First-principles data

Task: estimate the time-dependent r²SCAN result for Co5O8 (F-43m).
Answer: energy loss at the strongest EEL peak by time-dependent density functional theory 27.2 eV

Q: What does r²SCAN give for MnScN (P4/mmm)?
A: The density ρ is 5.05 g/cm^3, the ΔE vs. competing phases is 47 meV atom⁻¹, the energy of cohesion is 5.42 eV/atom and the N(EF) is 0.35 per eV per atom.

Q: What does r²SCAN give for Ca₃Ag₈Sn (R3m)?
A: The Ag 4d PDOS per atom integrated over occupied states is 9.9, the occupied Ag 4d band center relative to the Fermi level is -5.03 eV, the Sn 5s PDOS per atom integrated over occupied states is 1.8, the occupied Sn 5s band center relative to the Fermi level is -7.02 eV, the Sn 5p PDOS per atom integrated over occupied states is 3.6 and the occupied Sn 5p band center relative to the Fermi level is -2.25 eV.

Task: estimate the vdW-DF3-opt2 result for the La₃Zn₂(001) surface (I4/mmm) (9.5 Å thick layer).
Answer: calculated Eg 0.00 eV

Q: What does ensemble Monte Carlo (on r²SCAN's valleys corrected by HSE06) give for MgSiN2 (Pmc21) (bands: hse06, direction: fastest, kelvin: 600, field: 100, length: 50)?
A: The MC-simulated electron mobility μn along the applied field at T = 600 K is 100 cm²/(V s).

Q: What does r²SCAN give for Rh5Cu3 (Cmmm) (on the lattice of Pt5Cu3)?
A: The density of states N(E) averaged over approximately EF ± 0.2 eV is 1.438 states/eV per atom, the Voigt–Reuss–Hill shear modulus is 62.75 GPa, the polycrystalline Young's modulus (Hill) is 165.9 GPa, the isotropic Poisson ratio (VRH) is 0.322, the longitudinal sound speed in the polycrystalline material is 4.776 km/s and the shear sound speed (polycrystalline) is 2.449 km/s.

Task: estimate the CHGNet 0.3.0 (machine-learned potential) result for Mn5B2 (C2/c).
Answer: atomic volume 9.3 Å³ per atom

Q: What does r²SCAN give for RbPdNp₂S₄ (Cmcm)?
A: The calculated Eg is 0.00 eV.

Task: estimate the r²SCAN result for LuMn₆Ge₆ (P6/mmm).
Answer: R(450 nm) 46 %, R(550 nm) 49 %, R(633 nm) 55 % and R(650 nm) 54 %

Task: estimate the r²SCAN+rVV10 result for GaCrSe₃ (Cmc2₁) (evaluated at temperature T = 600 K).
Answer: κ_lat 5.1 W m-1 K-1, lattice thermal conductivity κ_pure of isotopically pure material 5.2 W m-1 K-1, lattice thermal conductivity including grain-boundary scattering (100 nm grains) 3.3 W m-1 K-1, thermal diffusivity α (lattice only) 2.8 mm²/s, isochoric heat capacity per unit volume 1.82 MJ/(m³ K) and heat-capacity-weighted anharmonic linewidth-to-frequency ratio in percent 1.5

Q: What does r²SCAN with HSE06 band edges give for Al vacancy in α-Al2O3 (R-3c) (in the growth that favours it most) (remark: further charges may be stable)?
A: The defect formation energy of the -2 charge state for EF at the valence band edge is 9.66 eV and the defect formation energy of the -3 charge state for EF at the valence band edge is 13.05 eV.

Q: What does r²SCAN+rVV10 give for C₁₈H₁₀Ca₂CuO₁₄ (P1̄)?
A: The bulk elastic modulus is 30 GPa.

Task: estimate the r²SCAN result for Ti₄Cu₃Au (P4mm).
Answer: DOS(EF) 0.55 per eV per atom

Q: What does B3PW91 give for ordered Mg₀.₂₅Cd₀.₇₅Te (P3m1) (in the MgZn₃Te₄ lattice)?
A: The calculated Eg is 2.63 eV.

Task: estimate the HSE06 result for the In₂SnBr₂I₂(010) surface (C2/m) (10.8 Å thick layer).
Answer: average nearest-neighbour interatomic distance 3.012 Å, vertical distance between the film's topmost and bottommost nuclei 9.223 Å and separation of the closest pair of atoms 2.730 Å

Task: estimate the r²SCAN+SOC result for TiTa₂Cr (P4/mmm).
Answer: orbital contribution to the Ta magnetic moment with spins oriented along the c axis -0.013 μB and orbital contribution to the Ta magnetic moment with spins oriented along the a axis -0.009 μB

Task: estimate the r²SCAN+rVV10 shifted to the HSE06 gap result for LiTl2PaS4 (P2/m).
Answer: principal refractive index at 589 nm (32° from a) 2.73, nb(589 nm) 2.83 and refractive index at 15° from [001] at a wavelength of 589 nm 3.10

Task: estimate the r²SCAN result for the Bi₃Mn/a-Al₂O₃ interface (remark: a learned potential made the glass; this method failed a lab check: effective work function on HfO₂).
Answer: Φm,eff 4.360 eV

Task: estimate the r²SCAN+SOC result for electrons in the conduction band of YBr₃ (R3̄).
Answer: Seebeck coefficient S at T = 600 K and doping concentration 1e+18 cm⁻³ -786 uV/K, Seebeck coefficient S at T = 600 K and doping concentration 1e+19 cm⁻³ -588 uV/K, Seebeck coefficient S at T = 600 K and doping concentration 1e+20 cm⁻³ -389 uV/K and Seebeck coefficient S at T = 600 K and doping concentration 1e+21 cm⁻³ -191 uV/K

Q: What does r²SCAN give for VCoRuAl (F4̄3m)?
A: The elastic constant C11 is 312 GPa, the elastic constant C12 is 173 GPa and the elastic constant C44 is 134 GPa.

Task: estimate the PBEsol result for W₃Ge₄Si₂ (C222).
Answer: lowest zone-centre optic mode frequency (negative when imaginary) 115.5 cm-1

Task: estimate the PBEsol result for CsAlSe3 (Cc).
Answer: calculated direct band gap 1.831 eV

Q: What does r²SCAN give for HfFeRuGa (I4̄m2)?
A: The avg. Bader charge (Hf) is 1.46 e, the avg. Bader charge (Fe) is -0.28 e, the avg. Bader charge (Ru) is -1.22 e and the avg. Bader charge (Ga) is 0.05 e.

Task: estimate the r²SCAN result for CaMgSe₂ (R3̄m).
Answer: atomic volume 23.2 Å³ per atom

Task: estimate the r²SCAN result for BaCaTa₂O₇ (Immm).
Answer: atomic volume 14.1 Å³ per atom

Q: What does r²SCAN give for a random substitutional alloy of Al₁.₂₅In₀.₇₅O₃ (R3̄c)?
A: The alloy formation energy relative to the end members is 99.9 meV atom⁻¹, the enthalpic interaction parameter is 1.066 eV per shared site, the density ρ is 5.55 g/cm^3 and the relative volume deviation from Vegard's law is 0.9 %.

Q: What does r²SCAN give for La₅CoZn₂ (Pbam)?
A: The R(450 nm) is 58 %, the R(550 nm) is 60 %, the R(633 nm) is 59 % and the R(650 nm) is 60 %.

Q: What does r²SCAN with HSE06 band edges give for a Si-on-C antisite in 4H-SiC (P6₃mc) (at (0, 0, 0.19) on Wyckoff site 2a, growth optimized to form this defect)?
A: The defect formation energy of the +3 charge state for EF at the valence band edge is 3.99 eV, the defect formation energy of the +2 charge state for EF at the valence band edge is 4.00 eV, the defect formation energy of the +1 charge state for EF at the valence band edge is 3.17 eV and the defect formation energy of the 0 charge state for EF at the valence band edge is 3.72 eV.

Q: What does r²SCAN give for Heusler Cu₂ZrAl (Fm3̄m)?
A: The CIELAB lightness L* is 73, the a* (CIELAB colour) is 4, the yellowness (b*) is 9 and the chroma C* is 10.

Q: What does r²SCAN with HSE06 band edges give for a F-for-O substitution in Ca₃WO₆ (R3̄) (18f (0.03, 0.19, 0.4)) (remark: further charges may be stable)?
A: The donor level (1+/0) above Ev is 3.63 eV and the donor level (1+/0) below Ec is 1.24 eV.

Task: estimate the r²SCAN result for Zr₆Fe₂Cu (Immm).
Answer: Zr 4d PDOS at EF (states/eV/Zr atom) 0.79, Fe 3d PDOS at EF (states/eV/Fe atom) 0.50 and Cu 3d PDOS at EF (states/eV/Cu atom) 0.14

Q: What does r²SCAN give for rock salt VN?
A: The absorptive part of the interband relative permittivity at 3 eV is 12 and the absorptive part of the interband relative permittivity at 5 eV is 7.2.